{"compound": "Ni2FeF7", "space_group": "P21212", "method": "r2SCAN+U", "density [g/cm³]": 4.48, "energy above competing phases [meV/atom]": 13}
{"compound": "Rb3Ti3Te11", "space_group": "P2_1/c", "method": "r2SCAN+rVV10", "nearest neighbours (Ti–Te) [Å]": 2.64, "nearest neighbours (Rb–Te) [Å]": 3.58}
{"compound": "Ag3NbS4", "space_group": "P-43m", "system": "Va(S)", "method": "r2SCAN+rVV10 with HSE06 band edges", "remark": "further charges may be stable", "zero phonon line (hole capture at charge -1) [eV]": 2.31, "relaxation energy (hole capture at charge -1) [eV]": 0.18, "mean phonon energy (hole capture at charge -1) [meV]": 31, "emission peak if radiative (hole capture at charge -1) [eV]": 2.13, "emission width at 300 K (hole capture at charge -1) [eV]": 0.24}
{"compound": "alpha-quartz silica", "system": "Ga(Si)-Hf(Si) pair", "method": "HSE06", "remark": "Ga_Si–Hf_Si(0) has rearranged away from the named sites; Ga_Si–Hf_Si(-1) is lower with its parts further apart", "transition level above valence band (0/-1) [eV]": 1.89, "transition level below conduction band (0/-1) [eV]": 5.89}
{"compound": "AgCd2GaSe4", "space_group": "Pm", "system": "negative charge carriers (e⁻)", "method": "HSE06 + spin-orbit coupling", "Seebeck coefficient at 600 K (doping 1e+18 per cm³) [μV/K]": -40, "Seebeck coefficient at 600 K (doping 1e+19 per cm³) [μV/K]": -79, "Seebeck coefficient at 600 K (doping 1e+20 per cm³) [μV/K]": -45}
{"compound": "ZrMn2BC", "space_group": "Cmcm", "method": "r2SCAN", "field gradient Vzz (Zr) [×10²¹ V/m²]": 5.21, "field gradient's asymmetry (Zr)": 0.18, "quadrupole coupling size (Zr) [MHz]": 22.2, "highest NQR line (Zr) [MHz]": 6.61, "field gradient Vzz (Mn) [×10²¹ V/m²]": 3.36, "field gradient's asymmetry (Mn)": 0.69}
{"compound": "Fe3C-type Pd3Si", "method": "r2SCAN", "volume [Å³/atom]": 14.5}
{"compound": "InGaAs (In content 31.25%)/InAlAs (In content 87.5%) heterostructure, coherently strained to (001)-oriented InP", "method": "HSE06 + spin-orbit coupling", "electron barrier from the first layer into the second [eV]": -0.019, "hole barrier from the first layer into the second [eV]": 0.030, "calculated first layer's gap [eV]": 0.589, "calculated second layer's gap [eV]": 0.600}
{"compound": "ScCu3Zn9", "space_group": "C2/m", "method": "r2SCAN", "plasma frequency [eV]": 5.14, "rms Fermi velocity [×10⁵ m/s]": 5.96, "resistivity times mean free path [×10⁻¹⁶ Ω m²]": 12.0, "lowest plasma frequency [eV]": 5.00, "highest plasma frequency [eV]": 5.34, "resistivity times mean free path along best axis [×10⁻¹⁶ Ω m²]": 11.4}
{"compound": "CaScIn2", "space_group": "P4/mmm", "method": "r2SCAN", "colour CIELAB (L*)": 81, "colour CIELAB (a*)": -3, "colour CIELAB (b*)": 2, "colour CIELAB (C*)": 3}
{"compound": "Ba4Sb2O9", "space_group": "P63/mmc", "method": "r2SCAN", "mean Bader charge (Ba) [e]": 1.61, "mean Bader charge (Sb) [e]": 2.95, "mean Bader charge (O) [e]": -1.37}
{"compound": "In2SnO5", "space_group": "Cmcm", "system": "Sb on Sn's site", "method": "r2SCAN with HSE06 band edges", "transition level above valence band (+1/0) [eV]": 2.89, "transition level below conduction band (+1/0) [eV]": 0.03}